vdW-DF2 gives InNbO4 (#13) a bulk elastic modulus of 148 GPa. In experiments on InNbO4 (P2/c), the bulk modulus is 179 GPa (wolframite).
r²SCAN predicts that Ag2BeSe4Si (#82) (at 300 K) has a κL ∥ a (within one 100 nm grain) of 0.75 W m⁻¹ K⁻¹, a b-axis lattice thermal conductivity of a single 100 nm grain of 0.75 W m⁻¹ K⁻¹ and a lattice thermal conductivity along the c axis within a single 100 nm grain of 0.58 W m⁻¹ K⁻¹.
r²SCAN gives IrNi5 (#38) a formation energy per atom of 0.1 eV/atom.
r2SCAN+rVV10 predicts that amorphous niobium silicon tantalum oxide (Nb0.7Si0.22Ta0.08O2.39) (remark: a learned potential made the glass; the cells have voids) has a cv (harmonic, 100 K) of 0.197 kJ/(kg K), a cv (harmonic, 150 K) of 0.298 kJ/(kg K), a cv (harmonic, 200 K) of 0.377 kJ/(kg K), a cv (harmonic, 250 K) of 0.437 kJ/(kg K), a cv (harmonic, 300 K) of 0.484 kJ/(kg K) and a cv (harmonic, 400 K) of 0.548 kJ/(kg K).
r2SCAN+rVV10 gives a sheet of ZrSnTe4 (Cmc21) (2 layers) a valence band maximum below the vacuum level of 4.7 eV.
r2SCAN+U gives CrReO4 (C2/m) an interband absorption onset energy of 0.31 eV, a solar absorptance of an opaque sample of 70 %, a luminous transmittance T_lum for a 10 nm thin film of 53 %, a width of the hyperbolic region of 0.00 eV and an absorptive part ε2 of the interband dielectric function averaged from 800 to 2500 nm of 5.3.
HSE predicts that Sc2MnAuC (P4/mmm) (at 2 GPa) (remark: not the ground state) has a density of states within about 0.2 eV of the Fermi energy of 0.301 states/eV per atom, a spin polarization ratio near the Fermi energy of 21.88 % and a largest single-site spin moment (m_max) of 3.629 Bohr magnetons.
r²SCAN predicts that the (101) surface of CrH2 (I4/mmm) (ending in H over Cr) has a perpendicular relaxation of the outermost hydrogen atoms away from the slab's central plane of 0.16 Å.